CoNi3Se4 in P-43m, -0.5% biaxial strain in the (110) plane
functional: PBEsol+DMFT
largest paramagnetic-state d-shell local moment at long times: 0.501 μB
largest instantaneous d-shell magnetic moment: 1.572 μB
quasiparticle mass enhancement factor m*/mb: 1.486

tetragonal Ta₂Rh₂In (001) in I4/mmm, no. 139, 8.4 Å film
functional: PBEsol+DMFT
largest paramagnetic-state d-shell local moment at long times: 0.068 μB
largest instantaneous d-shell magnetic moment: 1.237 μB
quasiparticle mass enhancement factor m*/mb: 1.033

tetragonal NiGeSe₂ in P4/nmm, no. 129
functional: PBEsol+DMFT
largest paramagnetic-state d-shell local moment at long times: 0.096 μB
largest instantaneous d-shell magnetic moment: 0.910 μB
quasiparticle mass enhancement factor m*/mb: 1.243

cubic Ti₃MnPt₁₂ in Im3̄m, no. 229
functional: PBEsol+DMFT
largest paramagnetic-state d-shell local moment at long times: 4.138 μB
largest instantaneous d-shell magnetic moment: 4.213 μB

rhombohedral Au₂NiSn in R3m, no. 160, +3.6% shear strain between [1-100] and [0001]
functional: PBEsol+DMFT
largest paramagnetic-state d-shell local moment at long times: 0.164 μB
largest instantaneous d-shell magnetic moment: 0.973 μB
quasiparticle mass enhancement factor m*/mb: 1.460

Zr2CrFe3 in R-3m
functional: PBEsol+DMFT
remark: not the ground state
largest paramagnetic-state d-shell local moment at long times: 0.942 μB
largest instantaneous d-shell magnetic moment: 2.346 μB
quasiparticle mass enhancement factor m*/mb: 2.089

trigonal Mn₅HgS₄Se₂ in P3m1, no. 156, on the lattice of Cd5HgS4Se2
functional: PBEsol+DMFT
largest paramagnetic-state d-shell local moment at long times: 4.849 μB
largest instantaneous d-shell magnetic moment: 4.864 μB

CuO in P42/mmc, +4.5% biaxial strain in the (100) plane
functional: PBEsol+DMFT
largest paramagnetic-state d-shell local moment at long times: 0.876 μB
largest instantaneous d-shell magnetic moment: 0.960 μB

YCu2O4 in I41/a, +3% biaxial strain in the (001) plane, other dimensions held
functional: PBEsol+DMFT
largest paramagnetic-state d-shell local moment at long times: 0.322 μB
largest instantaneous d-shell magnetic moment: 0.865 μB
quasiparticle mass enhancement factor m*/mb: 2.121

rhombohedral BiCrF₆ in R3̄, no. 148
functional: PBEsol+DMFT
largest paramagnetic-state d-shell local moment at long times: 2.941 μB
largest instantaneous d-shell magnetic moment: 3.023 μB

rhombohedral Mn₃GaVSe₈ in R3m, no. 160
functional: PBEsol+DMFT
largest paramagnetic-state d-shell local moment at long times: 2.338 μB
largest instantaneous d-shell magnetic moment: 2.789 μB

Nb2AuC in P63/mmc
functional: PBEsol+DMFT
largest paramagnetic-state d-shell local moment at long times: 0.046 μB
largest instantaneous d-shell magnetic moment: 1.694 μB
quasiparticle mass enhancement factor m*/mb: 1.074